Within TM, the Lu<sub>Y</sub> defect in La-Y-Os compound LaYOs<sub>4</sub> in F-43m (substitution level 1/4) is found to have a density of states within about 0.4 eV of the Fermi level of 1.095 states/eV per atom. Within HSE12s, Mo substituting for Al in MoSi2-type Au2Al in I4/mmm (1 in 9) is found to have a density of states within about 0.4 eV of the Fermi level of 0.228 states/eV per atom, a spin polarisation near the Fermi level of 8.27 % and a largest spin moment on one atom of 1.936 μB. Within rMS-RPBEl, the Cs<sub>i</sub> (q = 0) defect in CsTe<sub>2</sub>O<sub>6</sub> in Fd-3m (periodic cell with 36 atoms) is found to have a density of states within about 0.4 eV of the Fermi level of 0.098 states/eV per atom. Within LDA (VWN), Cu3Au-type Pt<sub>3</sub>Sn is found to have a density of states within about 0.4 eV of the Fermi level of 0.346 states/eV per atom. Within r2SCAN, C10H6As4O4 in Fmmm (-2.4% biaxial strain in the (001) plane) is found to have a density of states within about 0.4 eV of the Fermi level of 0.059 states/eV per atom. Within r2SCAN+SOC, barium platinum tin silicide (BaPtSnSi<sub>2</sub>) in I4mm is found to have a density of states within about 0.4 eV of the Fermi level of 0.320 states/eV per atom and an energy of mixing from BaPtSn3 and BaPtSi3 in the I4mm structure of 42.13 meV/atom. CaTi2O4 in Cmcm was studied in LDA, where its density of states within about 0.4 eV of the Fermi level equals 0.430 states/eV per atom. CrSbS<sub>2</sub> in C2/m was studied in HSE06, where its density of states within about 0.4 eV of the Fermi level equals 0.131 states/eV per atom and its largest spin moment on one atom equals 2.927 μB. Within PBEsol, the Ni<sub>Sb</sub> (q = 0) defect in Ni<sub>9</sub>SiSb<sub>2</sub> in P4/mmm (periodic cell with 48 atoms) is found to have a density of states within about 0.4 eV of the Fermi level of 0.833 states/eV per atom, a spin polarisation near the Fermi level of -2.57 %, a net spin moment of the cell of 0.317 μB and a largest spin moment on one atom of 0.222 μB. plutonium nickel silicide (PuNi<sub>2</sub>Si<sub>2</sub>) in I4/mmm was studied in r2SCAN+SOC, where its density of states within about 0.4 eV of the Fermi level equals 1.044 states/eV per atom, its largest spin moment on one atom equals 4.747 μB and its largest orbital moment on one atom, in size equals 1.588 μB. The Ge<sub>As</sub> defect (8-fold site) in calcium rhodium arsenide (CaRh<sub>4</sub>As<sub>3</sub>) in P4/mmm (substitution level 1/12) was studied in PBEsol, where its density of states within about 0.4 eV of the Fermi level equals 0.418 states/eV per atom. A neutral Sn-on-Pt antisite (site 3 of 3) in Sr2Pt4Ga3Sn in P-4m2 (30-atom cell) was studied in HSE06, where its density of states within about 0.4 eV of the Fermi level equals 0.336 states/eV per atom. Within r2SCAN, the In<sub>i</sub> (q = 0) defect in strontium indium phosphide (Sr<sub>8</sub>In<sub>2</sub>P) in P-1 (periodic cell with 33 atoms) is found to have a density of states within about 0.4 eV of the Fermi level of 0.771 states/eV per atom. Within PBEsol, the Zr-Nb-Mo compound ZrNb<sub>5</sub>Mo<sub>10</sub> in I-42m (two dopants in close proximity) is found to have a density of states within about 0.4 eV of the Fermi level of 0.618 states/eV per atom and an interaction energy of the pair (negative for attraction) of 0.006 eV. ReW<sub>3</sub>S<sub>4</sub>Se<sub>4</sub> in Imm2 was studied in HSE06+D3(BJ), where its density of states within about 0.4 eV of the Fermi level equals 0.155 states/eV per atom. the Zr-Pt-In compound ZrPt<sub>2</sub>In in P4<sub>2</sub>/mmc was studied in PBEsol, where its density of states within about 0.4 eV of the Fermi level equals 0.652 states/eV per atom, its highest zone-centre vibration of the computed cell equals 226.8 cm⁻¹ and its energy relative to the Fm-3m order equals 110.8 meV/atom.